Computed values

EAM (force field) run on C11b Ti2Pd finished: conventional cell volume (Z = 2) = 103.0 Å³
LDA run on Y3InP4 [No. 221] finished: conventional cell volume = 171.0 Å³, number of atoms in the cell = 8
rVV10 run on ZrSn3S7Se [No. 6] finished: cell volume V (Z = 1) = 288.4 Å³
r2SCAN+rVV10 run on Zr2I3Br [P21/m] finished: conventional cell volume = 367.1 Å³, number of atoms in the cell = 12, volume per atom = 30.59 Å³
LDA run on Cs2TlCl3 [No. 71] finished: cell volume V (Z = 2) = 427.0 Å³
PBEsol run on In5P3Sb2 [No. 44] finished: unit cell volume (20 atoms) = 574.7 Å³
PBEsol run on Ba3MgO [Pm-3m] finished: unit-cell volume = 166.0 Å³, number of atoms in the cell = 5
r²SCAN run on K4ZnO3 [No. 9] finished: volume of the conventional unit cell = 636.8 Å³, number of atoms in the cell = 32
PBEsol run on Ag2CdSiO4 [I-42m] finished: volume of the unit cell (Z = 2) = 222.9 Å³, volume per atom = 13.93 Å³
PBEsol run on Ag2Br3 [No. 167] finished: unit-cell volume (hexagonal axes, 30 atoms) = 756.1 Å³
PBEsol run on Hf2GaSi3 [No. 166] finished: unit cell volume (hexagonal axes) = 277.0 Å³, number of atoms in the cell = 18, volume per atom = 15.39 Å³
PBEsol run on CuPS2 [No. 160] finished: cell volume V (hexagonal axes) = 217.1 Å³, number of atoms in the cell = 12, volume per atom = 18.09 Å³
r2SCAN+rVV10 run on MoRu3Co2 [No. 187] finished: unit cell volume (Z = 1) = 77.86 Å³
r2SCAN+U run on CoF3 [No. 1] finished: unit cell volume = 352.8 Å³, number of formula units Z = 6
PET-MAD-S 1.6 (machine-learned potential) run on CaYIr4 [No. 216] finished: cell volume (Z = 4) = 427.2 Å³
r²SCAN run on Ti9Mo3Al4 [No. 123] finished: cell volume = 258.4 Å³, number of formula units Z = 1